When Sc2Ni2Sn (Immm) is calculated with optB88-vdW (remark: doubtful: it includes the strain energy of another functional's geometry), the E_f is -0.61 eV/atom.
When L12 Pt3Ge is calculated with DFT-HSE06, the lowest Γ-point phonon frequency excluding acoustic modes (imaginary reported as negative) is 33.06 cm⁻¹.
When Al4GeS7 (Pmn21) is calculated with DFT-r2SCAN, the average longitudinal optical (LO) phonon energy is 35 meV.
When BaTaNO2 (Imma) is calculated with SCAN, the CBM effective mass is 0.35 m₀.
We ran DFT-r2SCAN on Cs2CdSn (Cmcm) and found that its convex hull distance ΔE_hull is 0.0 meV per atom, its atomisation energy per atom is 1.72 eV/atom, its density is 4.41 g/cc and its ΔH_f (incl. SOC) is -0.303 eV/atom.
When Ag2HfSiO5 (P21/c) is calculated with DFT-r2SCAN, the average volume per atom is 13.5 Å3/atom.
We ran r2SCAN+rVV10 on tetragonal AlGaAs2(001) [zincblende (100)] grown on cubic ZnSe(100), fit 2 and found that its shortest interfacial contact distance is 2.39 Å.
We ran r2SCAN+U on Ca3Cr2Ti3O12 (Ia-3d) and found that its μ_0M_s is 0.072 T.
We ran HSE12s on ordered ZnS0.6Se0.2Te0.2 (R3m) (under biaxial strain of +1.5% in the (10-10) plane) and found that its computed bandgap is 1.01 eV.
We ran r2SCAN+rVV10 on monoclinic TaAs2(10-1) grown on cubic AlP(110) and found that its shortest interfacial contact distance is 2.32 Å and its interface dipole potential step ΔV is 0.23 eV.
When C20H12FeN8Pt (P-1) is calculated with r2SCAN+SOC, the relaxation-time-normalized electrical conductivity of the undoped crystal at 900 K is 0.00036 ×10¹⁸ per Ω m s.
When SrAuNpTe3 (Cmcm) is calculated with r2SCAN+rVV10, the average volume per atom is 31.1 Å3/atom.
When HfSnCl6 (P-31c) is calculated with r2SCAN+rVV10, the layer thickness between outermost atomic planes is 2.84 Å, the monolayer strain on release from the crystal is 0.0 %, the bulk interlayer spacing is 5.72 Å and the nearest atom-pair distance across the interlayer gap is 3.56 Å.
When CaMg2Pd2 (I4/mmm) is calculated with DFT-r2SCAN, the imaginary part of the interband dielectric function at 0.5 eV is 49, the imaginary part of the interband dielectric function at 0.75 eV is 29, the imaginary part of the interband dielectric function at 1 eV is 25, the imaginary part of the interband dielectric function at 1.25 eV is 22, the imaginary part of the interband dielectric function at 1.5 eV is 19 and the imaginary part of the interband dielectric function at 2 eV is 9.1.
We ran r2SCAN+SOC on Y3In3TiS8 (R-3m) (remark: The undoped crystal's own electrons and holes change the coefficient by 10 μV/K or more up to 10¹⁹ per cm³ at 300 K, up to 10¹⁹ at 600 K and up to 10²⁰ at 900 K, and the second set's often at heavier doping and lower temperature too. Those values hang on the gap, and on giving electrons and holes the same relaxation time. r2SCAN usually makes a gap too narrow. HSE06 gives these bands a gap of 0.30 eV) and found that its σ_a/τ (undoped, 300 K) is 0.85 ×10¹⁸ per Ω m s, its σ_a/τ (undoped, 600 K) is 2.3 ×10¹⁸ per Ω m s, its σ_a/τ (undoped, 900 K) is 4.1 ×10¹⁸ per Ω m s, its σ_c/τ (undoped, 300 K) is 2.1 ×10¹⁸ per Ω m s, its σ_c/τ (undoped, 600 K) is 5.4 ×10¹⁸ per Ω m s and its σ_c/τ (undoped, 900 K) is 10 ×10¹⁸ per Ω m s.
When LaPdAl3 (I4mm) is calculated with DFT-r2SCAN, the lanthanum electric field gradient (V_zz) is 7.21 ×10²¹ V/m², the quadrupole asymmetry parameter for lanthanum is 0.00, the abs(C_Q) for La is 35.9 MHz and the frequency of the uppermost La NQR line is 7.69 MHz.